Calculations on K₂BiCu₃F₁₂ (space group C2/m) with r2SCAN+U yield a nearest-neighbour Cu–F distance of 1.89 Å, a nearest-neighbour Bi–F distance of 2.35 Å and a nearest-neighbour K–F distance of 2.63 Å.
With PET-OMAD-S (machine-learned potential), we obtain for Ta₆WMo (space group I4/mmm) a single-crystal elastic constant C44 of 47.18 GPa, a νH of 0.391, a longitudinal acoustic velocity (polycrystalline average) of 3.930 km s⁻¹, a S-wave velocity of the polycrystalline material of 1.663 km s⁻¹ and a θD from elastic constants of 217.4 K.
Calculations on Tb2RhIr (space group Fm-3m) with r2SCAN meta-GGA yield a ρ of 12.75 g/cc, a formation energy ΔEcp relative to the most competing phases of -9 meV per atom and a total DOS at the Fermi energy of 0.36 per eV per atom.
Calculations on Li2CuF6 (space group Pnnm) with r2SCAN meta-GGA yield a computed smallest direct gap of 0.61 eV.
With r2SCAN+rVV10, we obtain for hexagonal Ge₂Sb₂Te₅ (space group P3̄m1) a percent change in lattice parameter a per 1% change in volume of 0.21 and a percent c-axis strain at 1% volumetric strain of 0.58.
With r2SCAN+rVV10, we obtain for the Sn₂TeSe(011̄5) surface (space group R3m) (outermost layer a half layer of SnTe, subsurface Se) an E_vac − EF of 4.71 eV.
With r2SCAN shifted to the HSE06 gap, we obtain for La₆FeGe₂S₁₄ (space group P3) a zero-frequency electronic refractive index of 2.38, a high-frequency relative permittivity of 5.68, a real part of the complex refractive index at 589 nm of 2.48, a long-wavelength refractive-index anisotropy of 0.027, an optical anisotropy Δn (589 nm) of 0.033 and an energy at which direct absorption first reaches 1 per micrometre of 3.39 eV.
Calculations on BaPd₂Ag (space group R3̄m) with r2SCAN meta-GGA yield a ρ × λ (worst axis) of 56.3 ×10⁻¹⁶ Ω m².
With r2SCAN meta-GGA, we obtain for Hf₃CN₂ (space group Immm) a mean atoms-in-molecules (AIM) basin volume for Hf of 11.0 Å3, a mean atoms-in-molecules (AIM) basin volume for C of 13.5 Å3 and a mean atoms-in-molecules (AIM) basin volume for N of 12.4 Å3.
With r2SCAN meta-GGA, we obtain for Nb₆IrSn (space group Pm3̄) an unscreened intraband plasma energy of 3.28 eV, a lowest plasmon excitation energy of 20.43 eV, a plasmonic quality factor −ε1/ε2 at 633 nm of 0.21, a solar-weighted absorptance of an optically thick sample of 34 %, a visible transmittance T_vis at a film thickness of 10 nm of 13 % and an average interband ε₂ between 800 and 2500 nm of 61.
With r2SCAN + spin-orbit coupling, we obtain for Co₄NiRh₂Pt₂ (space group C2/m) a theoretical maximum energy product of 276 kJ/m³ and a spin part of the magnetisation of 1.18 T.
With r2SCAN meta-GGA, we obtain for the Ir₄ZnB₃(011) surface (space group Pmmm) (outermost layer Zn, subsurface Ir, B, Ir and B) an E_vac − EF of 4.78 eV.
Calculations on NbCo3 (space group P63mc) with PBE0 yield a local spin moment on Nb of 0.53 Bohr magnetons and a local spin moment on Co of 2.16 Bohr magnetons.
With r2SCAN meta-GGA, we obtain for SrIrAl4 (space group Cmcm) a spectral width of the hyperbolic regime of 0.00 eV and an average interband ε₂ between 800 and 2500 nm of 45.
Calculations on Mg₂(OH)₃Cl (space group Pnma) with r2SCAN meta-GGA yield a hull distance of 0.0 meV per atom, a cohesive energy of 4.22 eV per atom and a ρ of 2.28 g/cc.
Calculations on YSi₂ (space group C2/m) with r2SCAN meta-GGA yield an rms displacement u_rms of Y along [100] at T = 298 K of 0.065 Å, a square root of the b-axis mean-square displacement of Y at 298 K of 0.074 Å, a √⟨u_c²⟩ of Y at 298 K of 0.076 Å, an rms displacement u_rms of Si along [100] at T = 298 K of 0.079 Å, a square root of the b-axis mean-square displacement of Si at 298 K of 0.077 Å and a √⟨u_c²⟩ of Si at 298 K of 0.081 Å.
Calculations on AgF (space group P6₃/mmc) with r2SCAN meta-GGA yield a ρ of 7.43 g/cc and a cohesive energy of 3.03 eV per atom. As measured, AgF (NaCl type, Fm-3m) has a cohesive energy of 2.938 eV per atom. As measured, AgF (rock salt (B1), Fm-3m) has a density of 7.076 g/cm³.
With r2SCAN+rVV10, we obtain for Ca₁₅PbBi₃₂O₆₄ (space group C2/m) a ρ of 7.43 g/cc, a formation energy ΔEcp relative to the most competing phases of 31 meV per atom and a cohesive energy of 4.53 eV per atom.
Calculations on the point defect Ta_W in Li₂W₂O₇ (space group P1̄) (lattice site 2i, frac. coords [0.19, 0.95, 0.84]) with r2SCAN with HSE06 band edges (remark: further charges may be stable) yield a ZPL position for electron capture by a center of charge 0 of 3.81 eV.
With r2SCAN+U, we obtain for CuPt₂RhO₆ (space group Cmmm) an interband ε2 at 3 eV of 10 and an interband ε2 at 5 eV of 5.8.
Calculations on R-3m CaGa2As2(10-14) on R-3c Al2O3(0001) with r2SCAN+rVV10 with HSE06 band edges yield a valence band offset Ev(CaGa₂As₂) − Ev(Al₂O₃) of 5.43 eV and a conduction band offset Ec(CaGa₂As₂) − Ec(Al₂O₃) of -2.36 eV.
With DFT (PBEsol), we obtain for PtGa₂ (space group I4₁/acd) a net magnetic moment μ of 0.00 Bohr magnetons per atom.
Calculations on TlLa(SeO₃)₂ (space group C2/c) with HSE06 hybrid DFT yield a computed band gap Eg of 4.92 eV.
With r2SCAN+rVV10, we obtain for Sn₃Sb₂Se (space group P2₁/c) a mean atoms-in-molecules (AIM) basin volume for Sn of 24.9 Å3, a mean atoms-in-molecules (AIM) basin volume for Sb of 31.6 Å3 and a mean atoms-in-molecules (AIM) basin volume for Se of 29.8 Å3.